First-principles data

Q: What does r2SCAN give for the SiGe(001)–Ni3Si interface?
A: The interface energy is 1.04 J/m².

Task: estimate the r2SCAN result for PdSi on Si(110), with segregated Au.
Answer: interface energy 0.89 J/m²

Q: What does r2SCAN give for PdCu on Cd2SeTe(001)?
A: The interface energy is 0.45 J/m².

Q: What does r2SCAN give for the AlSb(001)–NiGa interface?
A: The interface energy is 0.73 J/m².

Task: estimate the r2SCAN result for the H-terminated diamond(001)–Ni3Sn4 interface.
Answer: interface energy 0.69 J/m²

Q: What does r2SCAN give for the AlN(10-10)–Pd2B interface?
A: The interface energy is 1.50 J/m².

Q: What does r2SCAN give for NbB on InAlAs2(001)?
A: The interface energy is 1.76 J/m².

Task: estimate the r2SCAN result for the 4H-SiC(000-1)–ZrZn2 interface.
Answer: interface energy 0.86 J/m²

Q: What does r2SCAN give for Ta on InAs(110)?
A: The interface energy is 0.0604 J/m².

Task: estimate the r2SCAN result for the BeTe(110)–Nb6C5 interface.
Answer: interface energy 1.47 J/m²

Q: What does r2SCAN give for the Si(111)–ZrOs interface?
A: The interface energy is 0.66 J/m².

Task: estimate the r2SCAN result for the CdSe(0001)–Tl interface.
Answer: interface energy -0.04 J/m²

Task: estimate the r2SCAN result for the diamond(110)–CuAl interface.
Answer: interface energy 3.80 J/m²

Task: estimate the r2SCAN result for the AlN(10-10)–ZrGa2 interface.
Answer: interface energy 2.22 J/m²

Task: estimate the r2SCAN result for the Si(001)–Y3Si5 interface, with Be segregation.
Answer: interface energy 1.01 J/m²

Task: estimate the r2SCAN result for the InGaAs2(001)–TiSb2 interface.
Answer: interface energy 0.72 J/m²